RuFe₃Hf₂ (P6₃/mmc, no. 194) by r²SCAN -> cell volume V (Z = 2) 179.2 Å³
Cd₃PbTe₄ (R3m, no. 160) by LDA -> volume of the unit cell (hexagonal axes, Z = 3) 863.4 Å³
Ba4Nb10O25 (I-4) by r²SCAN -> cell volume (Z = 2) 1011 Å³, volume per atom 12.96 Å³
Ga₁₃Cs₃As₁₀ (Pm3̄, no. 200) by r2SCAN+rVV10 -> unit cell volume (52 atoms) 1257 Å³, volume per atom 24.17 Å³
InAg₂ (P6₃/mmc, no. 194) by GGA-PBEsol -> unit cell volume (Z = 2) 112.0 Å³
Pb5Sn2Se2Te5 (R3m) by r²SCAN -> cell volume (hexagonal axes) 1367 Å³, number of atoms in the cell 42
Al₂Ir₃Pr (P6/mmm, no. 191) by r²SCAN -> unit cell volume (Z = 1) 104.0 Å³, volume per atom 17.33 Å³
Ni₂NaK₃Se₄ (Pmm2, no. 25) by r2SCAN+rVV10 -> volume of the unit cell (10 atoms) 240.3 Å³, volume per atom 24.03 Å³
Sn4PbSe5 (I4/m) by GGA-PBEsol -> unit cell volume 535.0 Å³, number of formula units Z 2
Ta₂HfTe₆ (C2/m, no. 12) by r2SCAN+rVV10 -> conventional cell volume (Z = 2) 508.5 Å³
CaKCsBrI₃ (Imm2, no. 44) by r²SCAN -> unit cell volume 647.9 Å³, number of atoms in the cell 14, volume per atom 46.28 Å³
SnPd₆Y (Fm3̄m, no. 225) by LDA -> volume of the conventional unit cell (Z = 4) 502.1 Å³